Calculated properties

| compound | space group | case | theory | workfunction [eV] |
|---|---|---|---|---|
| Ca2Cu3Si | Cm | (20-1) surface, ending in CaCu over Cu | r²SCAN | 2.67 |
| trigonal diiron silicide (Fe₂Si) | P-3m1 | (11-20) surface plane, outermost layer Fe₂Si, subsurface Fe₂Si | r²SCAN | 4.76 |
| orthorhombic HoCoSi(201) | Pnma | - | r²SCAN | 3.68 |
| Fe7Co | R-3m | (10-11) surface, ending in Fe over Fe, Fe, Fe and Co | r²SCAN | 3.92 |
| orthorhombic NbW₂Mo₄(110) | Fmmm | 3.9 Å film | r²SCAN | 4.15 |
| monoclinic Sn₃Se₄(20-1) | C2/m | outermost layer Se, subsurface Sn | r2SCAN+rVV10 | 4.87 |
| ScCrO4 | I41/amd | (110) surface, 7.2 Å film | r²SCAN | 5.47 |
| Heusler Au₂ZrIn(111) | Fm-3m | outermost layer a half layer of In, subsurface Au | r²SCAN | 4.65 |
| monoclinic Sc₂Mo₂C₃(001) | C2/m | 5.2 Å film | r²SCAN | 4.35 |
| tetragonal SrPdSnGe₂(001) | I4mm | outermost layer Pd, subsurface 2 Ge | r²SCAN | 4.68 |
| cubic MgPtAgGa(110) | F-43m | 4.5 Å film | GGA-PBEsol | 3.87 |
| tetragonal La₂YSi₂(110) | P4/mbm | outermost layer 2 Y, subsurface La | r²SCAN | 2.84 |
| full-Heusler Ru₂TiAl(110) | - | - | r²SCAN | 4.59 |
| cubic EuHg(111) | Pm-3m | outermost layer a half layer of Hg, subsurface Eu | r²SCAN | 2.76 |
| K2SnBi | Pbcm | (010) surface, ending in K over Bi | r2SCAN+rVV10 | 1.69 |
| Ru2Si3 | Pbcn | (100) surface, ending in Si over Si and Ru | r²SCAN | 4.89 |